Computed values

formula  symmetry  case  method  remark  result
InGeTe2  R-3m, no. 166  -  PBEsol  -  resistivity times mean free path, ρλ (in the basal plane) 15.49 10⁻¹⁶ Ω m²; resistivity times mean free path, ρλ (along c) 14.42 10⁻¹⁶ Ω m²
α-Pt2Si(112)/orthorhombic antiperovskite Ca3AsN(100) interface  -  -  r²SCAN+rVV10  this method failed a lab check: work of separation  work of separation 1.81 J/m²
K2FeMo2O8·2H2O  P-1, no. 2  -  r²SCAN+U  -  mean electron mass 6.50 m_e
Ta3Nb13  Amm2, no. 38  -  r²SCAN  -  unscreened plasma energy of free electrons 7.99 eV; lowest plasmon 10.31 eV; plasmonic quality −ε1/ε2 at 633 nm 0.12; sunlight absorbed by an opaque piece 31 %; daylight through a 10 nm film 25 %; width of hyperbolic range 0.00 eV
Y3Mg3Rh2Ir  P-62m, no. 189  -  r²SCAN  -  plasma frequency 3.21 eV; rms Fermi velocity 4.07 ×10⁵ m/s; resistivity times mean free path 21.5 ×10⁻¹⁶ Ω m²; lowest plasma frequency 3.20 eV; highest plasma frequency 3.22 eV; resistivity times mean free path along best axis 21.0 ×10⁻¹⁶ Ω m²
AgInSeS  Cc, no. 9  mobile holes (h⁺)  r²SCAN with spin–orbit coupling  The undoped crystal's own electrons and holes change the coefficient by 10 μV/K or more up to 10¹⁹ per cm³ at 900 K, and the second set's often at heavier doping and lower temperature too. Those values, of which some even have their sign reversed, hang on the gap, and on giving electrons and holes the same relaxation time. r2SCAN usually makes a gap too narrow. HSE06 gives these bands a gap of 1.22 eV  highest power factor over relaxation time (300 K) 10 ×10¹⁰ W/(m K² s); highest power factor over relaxation time (600 K) 31 ×10¹⁰ W/(m K² s); highest power factor over relaxation time (900 K) 49 ×10¹⁰ W/(m K² s)
C5H6LiN3O3  P2_1/c, no. 14  -  r²SCAN+rVV10  -  electron mass (along b) 4.1 m_e; electron mass (along a) 27 m_e
BaSn2O3  C2, no. 5  -  r²SCAN shifted to the HSE06 gap  -  refractive index at long wavelengths 2.22; electronic permittivity 4.92; refractive index at 589 nm 2.42; birefringence at long wavelengths 0.047; birefringence at 589 nm 0.126; onset of direct absorption at 1 per μm 2.66 eV